Computed values

Task: estimate the PET-OMat-S+D3(BJ) (machine-learned potential) result for MgHgZn2Se2S2 (space group Cm).
Answer: bulk modulus 58 GPa

Task: estimate the r2SCAN+U result for Ni₃(P₂O₇)₂ (space group No. 1).
Answer: effective mass of electrons 26.00 m0

Task: estimate the HSE06 result for PaHTeI (space group No. 160).
Answer: size of the largest magnetic moment inside any protactinium atomic sphere 0.81 μ_B

Q: What does r2SCAN+rVV10 give for CsAg₂InBr₆ (space group No. 146)?
A: The Vzz(Cs) is 6.82 ×10²¹ V/m², the EFG asymmetry parameter η at the Cs site is 0.00, the Cs NQCC (absolute value) is 0.566 MHz, the frequency of the uppermost Cs NQR line is 0.121 MHz, the Vzz(In) is -0.99 ×10²¹ V/m² and the EFG asymmetry parameter η at the In site is 0.00.

Q: What does r2SCAN+U give for Mn3O4F2 (space group Cm)?
A: The hole effective mass at 13° from the c axis is 4.3 m0, the b-axis hole mass mh,b is 5.6 m0 and the m* of holes at 13° from the normal to (100) is 18 m0.

Q: What does r²SCAN give for BaCa₅ (space group No. 189)?
A: The crystal density is 2.01 g/cm³.

Task: estimate the r2SCAN+U result for SrMn2F6 (space group P-31m).
Answer: magnetic moment at the Mn site 4.27 μ_B and magnetic moment at the F site 0.06 μ_B

Task: estimate the PBEsol+DMFT result for Ca₂CoSi₂O₇ (space group No. 113).
Answer: largest persistent d-electron local moment in the paramagnet 2.866 μ_B and largest instantaneous d-shell magnetic moment 2.889 μ_B

Q: What does r2SCAN+rVV10 give for the orthorhombic Ni₂Si(100)/tetragonal CuGaSe₂(101) interface?
A: The shortest nearest-neighbor distance across the interface is 2.24 angstrom and the interface dipole potential is -0.0617 eV.

Task: estimate the r²SCAN result for CrZnAl₂ (space group No. 119).
Answer: modulus of rigidity 71.7 GPa, elastic modulus 172 GPa, ν 0.20, crystal density 4.89 g/cm³, K 94.4 GPa and universal elastic anisotropy (AU) 0.50

Task: estimate the r²SCAN result for Y₂NpRu₃ (space group No. 194).
Answer: total magnetic moment per atom 0.00 Bohr magnetons per atom

Q: What does r²SCAN give for YVNi₂Sn₂ (space group No. 31)?
A: The energy separation between the two highest valence bands is 0.03 eV.

Q: What does rev-vdW-DF2 give for Cu₂STe (space group No. 99)?
A: The D(E) averaged from about 0.2 eV below to about 0.2 eV above EF is 0.646 states/eV per atom and the mean Fermi velocity ⟨vF⟩ is 4.274 10⁵ m/s.

Q: What does r2SCAN+rVV10 give for Tl₃OI (space group No. 194)?
A: The average volume per atom is 28.5 Å3/atom.

Task: estimate the r2SCAN+rVV10 and HSE06 result for Ca₅MnSe₆ (space group No. 12).
Answer: wavenumber of the most intense infrared band 201 cm⁻¹, IR intensity of the most intense mode 750 km/mol, total infrared absorption intensity 3641 km/mol and ωLO,max 274 cm⁻¹

Q: What does r²SCAN give for Ta3NbW (space group C2/m) (remark: metallic, and in good metals electrons carry most of the heat)?
A: The K/μ is 3.41, the longitudinal speed of sound is 4.40 km/s, the shear-wave speed cs is 2.02 km/s, the mean sound speed is 2.28 km/s, the characteristic Debye temperature Θ is 261 K and the lower limit of lattice thermal conductivity is 0.70 W/(m K).